- orthorhombic La-Ni-Sn compound La$_{2}$Ni$_{2}$Sn (No. 71): DFT-r2SCAN conventional cell volume (10 atoms) 222.6 Å³, volume per atom 22.26 Å³
- HfNbRu2Mo4 (P4/mmm): SevenNet-0 (machine-learned potential) conventional cell volume (8 atoms) 130.0 Å³
- Ti (P6/mmm): DFT-PBE conventional cell volume (3 atoms) 51.43 Å³
- trigonal Ca7 Li2 Mg12 P12 S2 (No. 156): DFT-HSE06 conventional cell volume (35 atoms) 740.2 Å³
- tetragonal As2 Hg1 O8 Th1 (No. 119): r2SCAN+rVV10 conventional cell volume 334.8 Å³, number of atoms in the cell 24
- SnYSbS4 (I-4m2): DFT-PBEsol conventional cell volume (14 atoms) 340.0 Å³
- tetragonal Li3 P1 S4 (No. 121): DFT-r2SCAN conventional cell volume 312.6 Å³, number of atoms in the cell 16
- monoclinic As3 Cu2 Sb1 Sn2 (No. 5): DFT-r2SCAN conventional cell volume 401.7 Å³, number of formula units Z 2
- monoclinic Mo1 S1 Se3 W1 (No. 6): rev-vdW-DF2 conventional cell volume 239.0 Å³, number of formula units Z 2
- tetragonal calcium rhodium nitride (Ca$_{2}$RhN$_{2}$) (No. 139): DFT-r2SCAN conventional cell volume 158.0 Å³, number of atoms in the cell 10
- monoclinic Mg-Rh-Ga compound Mg$_{4}$RhGa (No. 15): DFT-r2SCAN conventional cell volume (Z = 4) 482.2 Å³
- tetragonal Li-Hf-Pd compound LiHfPd (No. 107): DFT-r2SCAN conventional cell volume 319.7 Å³, number of atoms in the cell 18
- cubic indium vanadium copper oxide (InV$_{4}$Cu$_{3}$O$_{12}$) (No. 204): DFT-r2SCAN conventional cell volume (Z = 2) 385.1 Å³
- monoclinic Mg-Pd-Ga compound MgPdGa$_{3}$ (No. 14): DFT-r2SCAN conventional cell volume (Z = 4) 344.6 Å³
- dhcp FeH (P63/mmc): DFT-r2SCAN conventional cell volume 54.80 Å³, number of atoms in the cell 8
- SmScSeS2 (Pna21): DFT-r2SCAN conventional cell volume 455.6 Å³, number of atoms in the cell 20, volume per atom 22.78 Å³